Simulation summary

hybrid DFT (HSE06) predicts that Zn₄AsPI₂ (space group I4̄) has a calculated E_g^dir of 2.59 eV, a calculated energy gap including spin-orbit interaction of 2.40 eV and a calculated E_g^dir (with SOC) of 2.40 eV. hybrid DFT (HSE06) predicts that CuHg2As2O8 (space group P-1) has a frequency of the highest optical mode at Γ in the computed cell of 867.6 cm⁻¹ and a maximum local spin moment of 0.758 Bohr magnetons. DFT (r2SCAN) gives Sc4Pd3Ga (space group R-3m) an E_form of -0.85 eV per atom. r²SCAN+rVV10 gives Nb₃VTe₈ (niobium vanadium telluride) (space group R3̄m) a V-projected spin moment magnitude from a calculation with spin-orbit coupling of 1.98 Bohr magnetons. hybrid DFT (HSE06) gives Bi₂VO₅ (bismuth vanadium oxide) (space group Ama2) a clamped-ion dielectric permittivity ε(∞) of 5.56, a refractive index (RI) of 2.36, a birefringence δ of 0.085, a normal-incidence reflectance below the band gap of 0.163 and an electronic polarizability of 16.1 Å³ per formula unit. r²SCAN+rVV10 predicts that HfP2O6Cl2 (space group P-3m1) has an electron band mass of 1.10 mₑ. r²SCAN+rVV10 gives C₈H₃ClO₃ (space group P1̄) an electron effective mass m_n* (density of states) of 8.7 mₑ, an effective density of states in the conduction band at room temperature of 6.5e+20 per cm³, an energy difference between the first and second conduction bands of 0.00 eV, an effective hole mass of 4.8 mₑ, a hole DOS effective mass of 6.6 mₑ and a N_V (300 K) of 4.3e+20 per cm³. DFT (r2SCAN) gives the (201) face of Nb₃Ge₂ (niobium germanide) (space group P4/mbm) a surface energy of 1.85 J m-2. DFT (r2SCAN) predicts that Zr2Nb2C3As (space group P63/mmc) has an average volume per atom of 13.7 Å3/atom. DFT (r2SCAN) predicts that La2ZnIrO6 (space group P21/c) has a mean La on-site force constant of 158 N/m, a mean Zn on-site force constant of 134 N/m, a mean Ir on-site force constant of 571 N/m and a mean O on-site force constant of 158 N/m. DFT (r2SCAN) gives intermetallic EuPdPt (space group Imma) a N(E_F) with SOC of 1.20 per eV per atom. DFT (r2SCAN) predicts that silicon ditelluride(130) (space group Ibam) has a surface energy of 0.05 J m-2. DFT (r2SCAN) predicts that ZrPd2Si2 (space group I4/mmm) has an ω_p (E ∥ a) of 4.8 eV and a plasma frequency ω_p along c of 6.7 eV. r²SCAN+rVV10 predicts that C₁₂H₈MnN₂O₄ (space group C2/c) has a separation of the two highest valence bands in the VBM spin channel of 0.06 eV. r²SCAN shifted to the HSE06 gap gives TlCeNbO₅ (thallium cerium niobium oxide) (space group C2/c) a principal refractive index at 589 nm (axis close to the bc-plane normal) of 2.03, a refractive index at 589 nm for light polarized along b of 2.10 and a refractive index (589 nm, 4° from c) of 2.17. DFT (r2SCAN) gives CaPtBi (space group Pnma) a reflectance at a wavelength of 450 nm of 44 %, a reflectance at a wavelength of 550 nm of 47 %, a reflectance at a wavelength of 633 nm of 48 % and a reflectance at a wavelength of 650 nm of 48 %.